First-principles data

According to HSE06, HgZn5S4Te2 (Cm) (remark: without LO-TO splitting) has a highest zone-center phonon frequency of 312 cm⁻¹.

At the r²SCAN+U level, Y2MnPdO6 (P21/c) (at a temperature of 600 K) shows a frequency below which heat is carried (50%) of 64 cm-1 and a frequency below which heat is carried (90%) of 218 cm-1.

According to HSE06, the (110) surface of SrBiBS4 (C2/m) (11.2 Å film) has a calculated smallest direct gap of 2.890 eV.

According to r²SCAN, Pd3Sn (Pmmn) has a mean Bader basin volume (Pd) of 16.1 Å³ and a mean Bader basin volume (Sn) of 15.7 Å³.

According to r²SCAN, TmMgIn (P-62m) has a resistivity at 300 K (a) of 39 μΩ cm and a resistivity at 300 K (c) of 17 μΩ cm.

According to r²SCAN, LiAu6In (P-6m2) has an absorption of a small sphere in water (400 to 700 nm) of 26 μm²/μm³ and an absorption of a small sphere in water (700 to 1350 nm) of 1.9 μm²/μm³.

At the PET-OMat-S (machine-learned potential) level, PbGe4SiN8 (I-4) (+1.6% uniaxial strain along [001]) shows a volume of 12.3 Å³ per atom.

At the HSE06 level, an O self-interstitial in Y(SeO3)F (P21/m) shows a transition level above valence band (0/-2) of 3.29 eV and a transition level below conduction band (0/-2) of 2.20 eV.

At the r²SCAN+rVV10 level, ZrTi2Pt2NiGe3 (P1) (P1 atomic arrangement with 56% mixed pairs) shows a hole mass (harmonic mean over directions) of 0.662 m_e.

At the PET-OMat-S (machine-learned potential) level, W2RuCo3 (R-3m) shows a shear modulus (Hill average) of 115.3 GPa, a Young's modulus (Hill average) of 300.4 GPa, an elastic constant C11 of 410.3 GPa, an elastic constant C12 of 171.1 GPa, an elastic constant C13 of 182.1 GPa and an elastic constant C33 of 397.0 GPa.

At the HSE06+SOC level, free carriers (electrons) in K2NaTlF6 (Fm-3m) shows a Seebeck coefficient at 300 K (doping 1e+18 per cm³) of -451 μV/K, a Seebeck coefficient at 300 K (doping 1e+19 per cm³) of -257 μV/K, a Seebeck coefficient at 300 K (doping 1e+20 per cm³) of -95 μV/K and a Seebeck coefficient at 300 K (doping 1e+21 per cm³) of -23 μV/K.

According to r²SCAN, Hf2RuPdSb2 (I-42d) has a calculated least direct gap with spin-orbit coupling of 1.19 eV.